Formula	Space group	Functional	Vibrational free energy (50 K) [meV/atom]	Vibrational free energy (100 K) [meV/atom]	Vibrational free energy (200 K) [meV/atom]	Vibrational free energy (298 K) [meV/atom]	Vibrational free energy (600 K) [meV/atom]	Vibrational free energy (1000 K) [meV/atom]
EuCl3 (europium trichloride)	No. 11	r2SCAN+rVV10	27	23	2	-30	-172	-419
Sn5S6	No. 12	r2SCAN+rVV10	23	17	-8	-44	-199	-465
Sr2MnMoO6	No. 14	r2SCAN+U	56	54	42	22	-77	-266
Ba2Fe3O8	No. 2	r2SCAN+U	61	59	48	29	-65	-246
MnRhP	No. 189	r2SCAN	38	35	20	-5	-124	-341
Fe3B7O14	No. 9	r2SCAN+U	117	117	113	104	53	-63
PtSnF6	No. 12	r2SCAN+rVV10	53	50	35	12	-98	-300
Li2CeBr6	No. 162	r2SCAN+rVV10	22	15	-12	-51	-213	-489
YCo2Si2	No. 139	r2SCAN	49	48	37	18	-81	-271
Ca2Cr2O7	No. 12	r2SCAN+U	66	64	53	35	-58	-237
Sc2GeS4	No. 62	r2SCAN	38	35	19	-7	-128	-348
Li2ZrTeO6	No. 146	r2SCAN	72	71	65	51	-26	-182